DFT results

vertical InOBr/Cu₂WS₄ heterostructure of monolayers by HSE06 with r²SCAN's spin-orbit shift -> calculated energy gap of Cu₂WS₄ 2.48 eV, calculated energy gap of InOBr 3.65 eV
Cs₂KRhF₆ in Fm3̄m by DFT (r2SCAN) -> Rh–F nearest-neighbor distance 1.99 Å, K–F nearest-neighbor distance 2.54 Å, Cs–F nearest-neighbor distance 3.22 Å
BaMnCrO₆ in Pc by r²SCAN+U -> maximum local magnetic moment 2.58 μ_B, μ_0M 0.00 T, energy by which FM order is favored over the best competing order -14 meV per magnetic atom
InAl₂GaO₆ in Cm by DFT (r2SCAN) -> E_f -2.6 eV/atom
MnIr₅ in P2/m by DFT (r2SCAN) (remark: metallic, and in good metals electrons carry most of the heat) -> electronic contribution to the thermal conductivity (WF law, PBEsol, 300 K) 56 W m-1 K-1, K/G 1.61, longitudinal acoustic velocity 5.35 km s⁻¹, v_t 3.12 km s⁻¹, average sound velocity 3.46 km s⁻¹, Debye temperature 427 K, minimum lattice thermal conductivity κ_min 1.1 W m-1 K-1
Sr₂AlRuO₆ in R3̄m by DFT (r2SCAN) -> volume 12 A^3/atom
HfZr₅B₃N₂ in Cm by DFT (PBEsol) -> electronic DOS in a window of about ±0.4 eV centered on the Fermi energy 0.441 states/eV per atom, enthalpy of mixing ΔH_mix from the C2/m end members Zr₆B₃N₂ and Hf₆B₃N₂ -0.041 meV/atom
Y₃O₃S in R3̄, electrons as charge carriers by HSE06 with spin–orbit coupling -> thermoelectric power (TEP) at 600 K with doping of 1e+18 per cubic centimetre -582 uV/K, thermoelectric power (TEP) at 600 K with doping of 1e+19 per cubic centimetre -386 uV/K, thermoelectric power (TEP) at 600 K with doping of 1e+20 per cubic centimetre -202 uV/K, thermoelectric power (TEP) at 600 K with doping of 1e+21 per cubic centimetre -59 uV/K
Cu₂Al₂S₃Te in C2, biaxial ε_∥ = +0.75%, (100) plane by DFT (r2SCAN) -> volume 20 A^3/atom
CsMnSe2 in I-4m2 by hybrid DFT (HSE06) -> lowest zone-center optical phonon frequency (negative if imaginary) 58.60 1/cm
Al2AsSb in P3m1, at 2 GPa by AM05 -> volume 25 A^3/atom
Fe₇Co in C2/m by DFT (r2SCAN) -> Fe 3d electron count per atom (filled states) 6.8, occupied Fe 3d band centre relative to E_F -2.39 eV, Co 3d electron count per atom (filled states) 7.8, occupied Co 3d band centre relative to E_F -2.53 eV
ZrTiPt₂Si₂ in P4̄m2 by DFT (r2SCAN) -> lowest zone-center optical phonon frequency (negative if imaginary) 105.3 1/cm
HgCr₂Se₄ (mercury chromium selenide) in Fd3̄m, neutral Se antisite on the Hg site, 28-atom cell, chemical potentials of the pure elements by DFT (PBEsol) -> formation enthalpy 1.2 eV
Sr₂CoO₄ in Pmmn by r²SCAN+U -> E_f -2.3 eV/atom
Ba₂Pd₃AgGe₄ in P4̄m2 by DFT (r2SCAN) -> Ge 4s electron count per atom (filled states) 1.6, occupied Ge 4s band centre relative to E_F -8.33 eV, Ge 4p electron count per atom (filled states) 3.1, occupied Ge 4p band centre relative to E_F -2.59 eV
P-31m PbSb2O6(10-12) on Ibam SiS2(110) by r²SCAN+rVV10 -> work of separation W_sep 0.26 J/m^2, d_min (film–substrate) 2.86 Å, dipole potential step across the interface 0.94 eV
Sr₂TaNb₄O₉ in P4/mmm by DFT (r2SCAN) -> reflectance trough wavelength 470 nm, R at the reflectance dip 23 %
SiN2 in Pa-3 by DFT (r2SCAN) -> r2SCAN phonon thermal conductivity in the a direction at 300 K from Boltzmann transport theory 216.65 W m-1 K-1, phonon thermal conductivity along b at 300 K from r²SCAN Boltzmann transport calculations 216.65 W m-1 K-1, r2SCAN BTE lattice thermal conductivity along c at 300 K 216.65 W m-1 K-1, cutoff MFP giving half of the total lattice thermal conductivity at 300 K by the BTE with the r2SCAN meta-GGA 181.8 nm, isotropic average of the lattice thermal conductivity tensor at 300 K without isotopic disorder (phonon Boltzmann equation, r2SCAN meta-GGA) 234.74 W m-1 K-1, four-phonon scattering fraction for heat-carrying modes at 300 K from the Boltzmann transport equation with r2SCAN 2.0 %
Hg₂Zn₂STe₃ in Cm, Al replacing Zn (next to 4 Te), on 1 of 8 sublattice sites by SG4 -> calculated energy of the lowest unoccupied state relative to the highest occupied state 0.000 eV
MoCu₃ in Pmmn by mBEEF (remark: doubtful: it includes the strain energy of another functional's geometry) -> E_f 0.4 eV/atom
Sc₆O₅ in C2/m, spin-orbit: if heavy by r²SCAN with the coupling to phonons -> Sommerfeld coefficient γ (r2SCAN, SOC-corrected where applicable) 20.55 mJ/(mol K²)
CdSbO2Cl in P21/m by DFT (r2SCAN) -> zz component of the Cl electric-field-gradient tensor in its principal axis system 5.91 ×10²¹ V/m², asymmetry parameter η of the Cl EFG tensor 0.23, magnitude of e²qQ/h at the Cl site 11.7 MHz, Cl NQR frequency ν_NQR (highest line) 5.90 MHz
ZrTi₃Cr₂Mn₆ in P3m1 by DFT (r2SCAN) -> E_f -0.1 eV/atom
Ta2NbFe8Ga in P3m1 by DFT (r2SCAN) -> magnitude of e²qQ/h at the Ga site 0.819 MHz, Ga NQR frequency ν_NQR (highest line) 0.409 MHz
ScZn₂ in P6₃/mmc by DFT (r2SCAN) -> volume 17 A^3/atom
NZP-type SrZr₄(PO₄)₆, O monovacancy, Wyckoff site 18f, x = 0.0, y = 0.18, z = 0.09, optimal growth conditions for forming this defect by r²SCAN with HSE06 band edges -> defect formation energy ΔH_D,q (q = +2, E_F = E_V) -4.70 eV, defect formation energy ΔH_D,q (q = +1, E_F = E_V) -0.97 eV, defect formation energy ΔH_D,q (q = 0, E_F = E_V) 1.67 eV, defect formation energy ΔH_D,q (q = -1, E_F = E_V) 7.32 eV, defect formation energy ΔH_D,q (q = -2, E_F = E_V) 13.89 eV
Ba₃Y₄O₉ in R32 by DFT (r2SCAN) -> powder SHG coefficient 0.28 pm/V, largest nonlinear optical coefficient d with fundamental and second harmonic polarised in the same direction 0.41 pm/V, Miller's rule coefficient Δ 0.011 pm/V
Co4N in Pm-3m, +2% uniaxial strain along [111] by PBEsol+DMFT -> largest screened d-shell local moment in the paramagnetic phase 1.724 μ_B, largest instantaneous d-electron local moment 1.921 μ_B
MgCdSi₂As₄ in I4̄ by AMSET without the carriers' screening of phonons (r²SCAN's bands fitted to HSE06's, with spin-orbit coupling) -> fraction of hole scattering due to polar phonons in the pure crystal at 600 K 92 %, p-type power factor anisotropy at 600 K (AMSET, best-axis peak over worst-axis value at the same doping) 1.1, peak thermoelectric power factor (PF) for holes along the most favorable axis calculated with AMSET at 600 K 24.5 μW/(cm K²), p-type conductivity at p = 10¹⁹ cm⁻³ and 600 K (AMSET) 59 S/cm, hole drift mobility μ computed using AMSET at a carrier density of 10¹⁹ cm⁻³ and 600 K 37 cm²/Vs
Tl2RuCl4F2 in C2/m by r²SCAN+rVV10 -> Neel temperature 10 K, mean-field ordering temperature 15 K, T_CW -18 K, energy width of the spin-wave spectrum 4.4 meV, spin-wave velocity along the fastest direction 3.0 km s⁻¹, lowest spin-wave speed c_min 1.2 km s⁻¹
AgHf(BO₃)₂ in C2/c by DFT (r2SCAN) -> B–O nearest-neighbor distance 1.35 Å, Hf–O nearest-neighbor distance 2.04 Å, Ag–O nearest-neighbor distance 2.14 Å